First-principles data

Cr3RuRh4 in I4/mmm, tetragonal
functional: r²SCAN
number of electrons in occupied 3d states per Cr atom: 4.9
band center ε_3d − EF of occupied Cr states: -2.03 eV
number of electrons in occupied 4d states per Ru atom: 7.1
band center ε_4d − EF of occupied Ru states: -3.12 eV
number of electrons in occupied 4d states per Rh atom: 8.2
band center ε_4d − EF of occupied Rh states: -2.97 eV

MgCr2B6 in Immm, orthorhombic
functional: r²SCAN
number of electrons in occupied 3d states per Cr atom: 5.1
band center ε_3d − EF of occupied Cr states: -2.89 eV
number of electrons in occupied 2p states per B atom: 2.6
band center ε_2p − EF of occupied B states: -5.06 eV

Pb2VO(PO4)2 in P21/c, monoclinic
functional: r²SCAN+U
number of electrons in occupied 3p states per P atom: 1.0
phosphorus 3p band centre (filled states only, valence band top at zero): -6.31 eV
number of electrons in occupied 2p states per O atom: 5.0
oxygen 2p band centre (filled states only, valence band top at zero): -4.02 eV

Hf5IrZn4 in P4/mmm
functional: r²SCAN
number of electrons in occupied 5d states per Hf atom: 3.4
band center ε_5d − EF of occupied Hf states: -2.44 eV
number of electrons in occupied 5d states per Ir atom: 8.0
band center ε_5d − EF of occupied Ir states: -3.65 eV
number of electrons in occupied 3d states per Zn atom: 9.9
band center ε_3d − EF of occupied Zn states: -7.62 eV